DFT results

* Ti$_{2}$InC [P6$_{3}$/mmc]: LAK unit-cell volume (8 atoms) 123.8 Å³, volume per atom 15.47 Å³
* Ga$_{2}$AlSb$_{3}$ [I$\bar{4}$m2]: DFT (PBEsol) unit cell volume (12 atoms) 346.1 Å³, volume per atom 28.84 Å³
* BaBe(OH)$_{4}$ [P4bm]: r2SCAN+rVV10 unit cell volume 192.4 Å³, number of formula units Z 2
* Y2O3 [R-3c]: r2SCAN+rVV10 unit cell volume (hexagonal axes, Z = 6) 433.8 Å³
* PdCoOS [R3m]: LAK cell volume V (hexagonal axes, Z = 3) 165.4 Å³
* Nd2Co14Sn3 [R3m]: DFT (PBE) conventional cell volume (hexagonal axes) 836.8 Å³, number of atoms in the cell 57, volume per atom 14.68 Å³
* MnNi2Si [Pm-3m]: PET-OMat-S (machine-learned potential) (remark: not the ground state) cell volume 186.4 Å³, number of atoms in the cell 16
* Mg$_{6}$HgSn [P4/mmm]: SevenNet-0 (machine-learned potential) unit cell volume (Z = 1) 176.6 Å³, volume per atom 22.08 Å³
* CoNbF$_{6}$ [P$\bar{1}$]: r2SCAN+U volume of the unit cell (8 atoms) 110.5 Å³, volume per atom 13.81 Å³
* SrCaRu$_{4}$P$_{4}$ [Cmmm]: PET-OMAD-S (machine-learned potential) cell volume V (20 atoms) 334.1 Å³
* 1T-SiTe$_{2}$ [P$\bar{3}$m1]: rVV10 unit cell volume 86.26 Å³, number of atoms in the cell 3
* TbYSe2 [R-3m]: r2SCAN meta-GGA cell volume V (hexagonal axes, Z = 3) 286.9 Å³, volume per atom 23.91 Å³
* LaRh$_{3}$ [P6$_{3}$/mmc]: r2SCAN meta-GGA conventional cell volume (24 atoms) 433.4 Å³, volume per atom 18.06 Å³
* HfAu$_{4}$ [I4/m]: r2SCAN meta-GGA unit cell volume (10 atoms) 178.2 Å³
* KHS [P2$_{1}$/m]: vdW-DF3-opt1 cell volume 130.0 Å³, number of atoms in the cell 6, volume per atom 21.67 Å³
* PtSnSe [Pca21]: r2SCAN meta-GGA volume of the unit cell 252.1 Å³, number of formula units Z 4
* Hf$_{3}$Ti$_{2}$O$_{10}$ [I4/mmm]: DFT (PBEsol) unit cell volume (30 atoms) 300.2 Å³
* TaTiRu4Rh2Al4 [I4mm]: MACE-MPA-0 (machine-learned potential) unit-cell volume (24 atoms) 341.1 Å³, volume per atom 14.21 Å³
* K$_{2}$PdC$_{2}$ [P$\bar{3}$m1]: r2SCAN meta-GGA unit cell volume 119.3 Å³, number of formula units Z 1
* HfNb$_{2}$N$_{3}$ [P2/m]: DFT (PBE) cell volume 133.0 Å³, number of formula units Z 2, volume per atom 11.09 Å³
* FeCo$_{4}$Ga$_{3}$ [P4/mmm]: DFT (PBEsol) unit-cell volume 90.97 Å³, number of formula units Z 1
* Sn$_{2}$O$_{3}$ [R$\bar{3}$]: HSE06 hybrid DFT volume of the conventional unit cell (hexagonal axes) 565.2 Å³, number of atoms in the cell 30
* Cs$_{4}$SnPb$_{3}$Br$_{12}$ [I4/m]: r2SCAN meta-GGA unit cell volume (Z = 2) 1615 Å³, volume per atom 40.37 Å³
* Lu2NS [R3m]: r2SCAN+SOC volume of the conventional unit cell (hexagonal axes) 195.6 Å³, number of atoms in the cell 12
* WIr8 [I4/mmm]: r2SCAN meta-GGA volume of the conventional unit cell (18 atoms) 258.3 Å³
* 1T-LiVS$_{2}$: DFT (PBE) (remark: not the ground state) conventional cell volume (4 atoms) 63.76 Å³
* Mn$_{3}$Ge$_{2}$ [R$\bar{3}$m]: r2SCAN meta-GGA conventional cell volume (hexagonal axes) 453.6 Å³, number of atoms in the cell 30
* CsPt4Si4 [I4/m]: r2SCAN meta-GGA unit-cell volume (18 atoms) 345.4 Å³
* PH4F [R3m]: r2SCAN+D4 unit cell volume (hexagonal axes) 201.6 Å³, number of formula units Z 3, volume per atom 11.20 Å³
* B$_{36}$O$_{5}$ [Cm]: r2SCAN meta-GGA unit cell volume (Z = 2) 602.7 Å³
* Sr$_{2}$GaTaO$_{6}$ [I4/m]: r2SCAN meta-GGA cell volume (Z = 2) 245.2 Å³
* MoZrCN [P4/mmm]: AM05 unit cell volume 43.96 Å³, number of atoms in the cell 4